r2SCAN predicts that Li6TlTe (R-3m) has a formation enthalpy of -0.54 eV atom⁻¹. r2SCAN predicts that corundum-type In2O3 (R-3c) has a G-modulus of 68 GPa and a modulus of elasticity in tension of 182 GPa. Experimentally, In2O3 (phase not stated) has a Young's modulus of 160.03 GPa (film, 298 K, crystallised by plasma bombardment at -800 V bias, on glass, 30 nm indentation depth, nanoindentation). HSE06 predicts that AgCs<sub>2</sub>As<sub>2</sub>O<sub>7</sub> (Imm2, #44) has an electronic band gap at the HSE06 level of 2.26 eV. r²SCAN+rVV10 predicts that dawsonite-type NaGa(CO<sub>3</sub>)(OH)<sub>2</sub> has a mass density of 3.11 g/cm³, an energy above the lowest-energy combination of other phases of 8 meV/atom and a cohesive energy (E<sub>coh</sub>) of 4.76 eV atom⁻¹.